Computed values

1. NiGaAlO₄ (Imma, no. 74): r²SCAN+U+rVV10 four-phonon scattering fraction for heat-carrying modes at 300 K from the Boltzmann transport equation with r2SCAN+U 2.4 %, MFP above which phonons contribute half of κ_L at 300 K from the Boltzmann transport equation with r²SCAN+U 177.8 nm
2. MgVO2 (P4mm), temperature: 300: r²SCAN+U four-phonon scattering fraction for heat-carrying modes at 300 K from the Boltzmann transport equation with r2SCAN+U 12.7 %, MFP above which phonons contribute half of κ_L at 300 K from the Boltzmann transport equation with r²SCAN+U 40.7 nm